Computed values

[r²SCAN] As₂RuZr₆ [P-62m]: electron occupation of the 4p subshell per arsenic atom = 3.8, centroid of the occupied As 4p PDOS (E_F = 0) = -3.83 eV
[r2SCAN+rVV10] anti-Th3P4-type Bi₃Tb₄, (100) facet, terminated by 2 Tb, with 2 Bi beneath: work function Φ = 3.2 eV
[r2SCAN+rVV10] Ti3MnPd4 [P4/mmm]: computed band-gap energy = 0.0 eV
[optB86b-vdW] germanium monosulfide [P-3c1]: barrier height for layer gliding = 0.37 meV/Å², interlayer sliding barrier (at the harder gap if there are two) = 26.58 meV/Å²
[r2SCAN+U] Ba₃Fe₂NpO₉ [P-3m1]: distance to the convex hull = 0.0 meV per atom, crystallographic density D_x = 7.19 g/cm3, formation energy with SOC = -2.844 eV per atom
[r²SCAN] MnNi₂Y [R-3m]: colour parameter L* = 80, CIE a* = 2, colour coordinate b* = 1, chroma in the CIE L*a*b* colour space = 2
[GGA-PBEsol] VCo3Al2 [P4/mmm]: lowest optical-branch frequency at the BZ center (negative for an imaginary mode) = 154.1 1/cm
[MACE-MPA-0 (machine-learned potential)] Ca₂Cd₃O₆Zn [C2]: volume = 20 Å³/atom
[r²SCAN] Ge₃Y₅ [P6₃/mcm], neutral vacancy on the yttrium sublattice (VY), 4d site at (1/3, 2/3, 0), Y-rich limit: E_f (unrelaxed) = 2.63 eV
[r2SCAN+U] Y2Cu2O5 [Pmmn]: computed minimum direct band gap = 1.41 eV
[r2SCAN shifted to the HSE06 gap] NpO₆RhY [P-31c]: ordinary refractive index at 589 nm = 2.63, c-axis refractive index at 589 nm = 2.26
[r2SCAN, harmonic] Mn2ZnN [Cmcm]: upper limit of the r2SCAN phonon spectrum = 607 1/cm, lowest cell-doubling phonon frequency (r2SCAN, negative if imaginary) = 48 1/cm, high-to-low edge ratio of the lowest-lying vibrational band gap at the r2SCAN level (1 if no gap opens) = 1.38, r2SCAN harmonic volumetric specific heat at 298 K = 3.033 MJ/(m³·K)